Computed values

1. Nd2CuO4 (I4/mmm), at 6 GPa: PBEsol+DMFT electronic heat capacity coefficient 2.975 mJ/(mol K²)
2. CuSbSe (Pmn21): r²SCAN, harmonic high-to-low edge ratio of the lowest-lying vibrational band gap at the r2SCAN level (1 if no gap opens) 1, zero-point energy (r2SCAN) 22.6 meV/atom, r2SCAN vibrational entropy at 298 K 123.3 J/(mol K)
3. Ba8AuZn2 (C2/m): r2SCAN energy above the ground-state hull 38 meV/atom, cohesive energy of the solid 2.26 eV atom⁻¹, density of states at the Fermi level 0.84 per eV per atom, γ_bare 21.9 mJ/(mol K²), density ρ 4.20 g/cm^3, formation energy E_f calculated with spin–orbit coupling (SOC) -0.201 eV atom⁻¹
4. Rh2Ir3 (I4/mmm): r2SCAN energy above the ground-state hull 11 meV/atom, cohesive energy of the solid 6.47 eV atom⁻¹, density of states at the Fermi level 1.09 per eV per atom, γ_bare 12.85 mJ/(mol K²), density ρ 18.55 g/cm^3, formation energy E_f calculated with spin–orbit coupling (SOC) -0.028 eV atom⁻¹